When LuHSe (space group P-6m2) is calculated with r2SCAN, the volume is 16 Å^3/atom.

We ran r2SCAN+D4 on C2N2SBr2 (space group P21/m) and found that its volume is 22 Å^3/atom.